Calculated properties

compound; space group; method; result
GaPd2YSi; P4/nmm; r2SCAN; "convex hull distance ΔE_hull 0.0 meV per atom; E_coh 4.88 eV/atom; electronic DOS g(EF) 0.51 per eV per atom; bare linear specific-heat coefficient γb 6.00 mJ/(mol K²); ρ 7.52 g/cc"
Ga3CoTi12; Pmm2; r2SCAN; "convex hull distance ΔE_hull 74 meV per atom; E_coh 4.58 eV/atom; electronic DOS g(EF) 0.99 per eV per atom; bare linear specific-heat coefficient γb 37.3 mJ/(mol K²); ρ 5.48 g/cc"
Ir2MgLa3; Ibam; r2SCAN; "convex hull distance ΔE_hull 7 meV per atom; E_coh 5.29 eV/atom; electronic DOS g(EF) 0.56 per eV per atom; bare linear specific-heat coefficient γb 7.98 mJ/(mol K²); ρ 8.10 g/cc; spin-orbit-corrected formation energy per atom -0.638 eV/atom"
Cu5SrAs2; Immm; r2SCAN; "convex hull distance ΔE_hull 101 meV per atom; E_coh 3.66 eV/atom; electronic DOS g(EF) 0.30 per eV per atom; bare linear specific-heat coefficient γb 5.68 mJ/(mol K²); ρ 7.13 g/cc"